Calculated properties

r2SCAN gives monoclinic Co7Al3 [C2/m] a states at the Fermi level per eV per atom of its element (Co 3d) of 0.58 and a states at the Fermi level per eV per atom of its element (Al 3p) of 0.18.

r2SCAN gives neutral Vac(V) in hexagonal V4Al23 [P63/mmc] (2a site (0, 0, 0), V-rich conditions) a formation energy of 2.12 eV.

r2SCAN predicts that V5Nb3 [P4/mmm] has a density of states within about 0.2 eV of the Fermi level of 1.540 states/eV per atom.

r2SCAN+rVV10 predicts that hexagonal ordered WSe0.5S1.5 [P-6m2] has a specific heat at 300 K of 0.239 J/(g K).

r2SCAN predicts that orthorhombic NbNi [Cmcm] has a volume of 14.3 Å³/atom.

r2SCAN gives rhombohedral InB6As3Sb4 [R3m] a volume of 18.5 Å³/atom.

r2SCAN+rVV10 gives Mo3Te4Se2 [P3m1] a non-polar reference's energy above the crystal of 68.4 meV/atom.

PBEsol gives monoclinic TaSi4GeC4 [Cm] (remark: without LO-TO splitting) a highest zone-center phonon of 811 cm-1.

PBEsol gives monoclinic SnCd5S3Te3 [Cm] a density of states within about 0.4 eV of the Fermi level of 0.179 states/eV per atom.

r2SCAN with HSE06 band edges predicts that C(O) in 3R-copper gallium oxide (under the most favorable growth conditions for the defect) has a formation energy with Fermi level at valence band top (charge +1) of 6.74 eV, a formation energy with Fermi level at valence band top (charge 0) of 6.58 eV, a formation energy with Fermi level at valence band top (charge -1) of 7.80 eV and a formation energy with Fermi level at valence band top (charge -2) of 9.62 eV.

r2SCAN+rVV10 predicts that rhombohedral ordered Cd0.2Zn0.8S [R3m] has a density of 4.35 g/cm³, an energy above competing phases of 20 meV/atom and a cohesive energy of 3.25 eV/atom.

HSE06 predicts that orthorhombic ordered In0.4Ga0.6P [Imm2] (biaxially strained by +0.8% in the (100) plane) has a calculated smallest direct gap of 1.772 eV, a hole mass (harmonic mean over directions) of 0.243 m_e, an energy relative to the unstrained cell of 1.518 meV/atom and a mean in-plane stress, positive in tension of 1.346 GPa. In experiments on In0.4Ga0.6P (alloy, F-43m), the band gap is 1.85 eV (approximate, 30-35 nm film made by In ion implantation into GaP(111) and annealing).

HSE06 gives Fe2(TeO3)Cl2 [P21/m] a sizes of the largest moments within atomic spheres (Fe) of 3.42 μB.

r2SCAN+U predicts that monoclinic Mn3Ti3Te2O16 [Cm] has a net spin moment (with spin-orbit coupling) of 5.00 μB per formula unit.

HSE06+BSE predicts that tetragonal ordered Sn0.5Si0.5O2 [I-4] (biaxially strained by +1.5% in the (001) plane) has a binding energy of the lowest direct exciton of 1.556 eV, an energy of the lowest bright exciton of 4.104 eV and a refractive index at 589 nm with excitons of 1.692.

r2SCAN with the coupling to phonons predicts that MnP-type palladium monosilicide [Pnma] has a Sommerfeld coefficient γ in r2SCAN, with any correction for spin-orbit coupling of 1.60 mJ/(mol K²).